orthorhombic Bi2GeO5(100) covered by cubic K(100); r2SCAN+rVV10 (remark: this method failed a lab check: work of separation); work of separation: 0.956 J/m²
Ti-terminated Ti3AlC2(0001) covered by Nb(110); r2SCAN+rVV10; work of separation: 4.39 J/m²; work of adhesion (lesser of the work of separation and twice the metal surface energy): 4.39 J/m²; Young contact angle θ_Y: 39.5 deg; equilibrium interfacial distance d_0: 2.55 Å
Ta-terminated Ta2N(0001) covered by Mo(110); r2SCAN+rVV10; work of separation: 6.36 J/m²; work of adhesion (lesser of the work of separation and twice the metal surface energy): 6.36 J/m²; Young contact angle θ_Y: 28 deg; equilibrium interfacial distance d_0: 2.25 Å
tetragonal MoO2(100) covered by tetragonal MnPt(101); r2SCAN+rVV10; work of separation: 1.39 J/m²; minimum interfacial distance: 1.96 Å; V_CPD: -1.29 eV
cubic GeTe(100) covered by cubic PbS(100); r2SCAN+rVV10; work of separation: 0.59 J/m²; minimum interfacial distance: 2.71 Å
In(101) on BaWO4(001) (scheelite structure); r2SCAN+rVV10 (remark: this method failed a lab check: a work of adhesion's change between two substrates); work of separation: 0.37 J/m²; work of adhesion (lesser of the work of separation and twice the metal surface energy): 0.37 J/m²; Young contact angle θ_Y: 107 deg
cubic GaAs(100) covered by orthorhombic KNbO3(100), coincidence cell 2; r2SCAN+rVV10; work of separation: 0.743 J/m²; minimum interfacial distance: 1.91 Å; interface dipole barrier: -2.90 eV
W(100) (Pm-3n) covered by orthorhombic Ir2Si(010); r2SCAN+rVV10; work of separation: 5.88 J/m²; minimum interfacial distance: 2.50 Å; V_CPD: 0.13 eV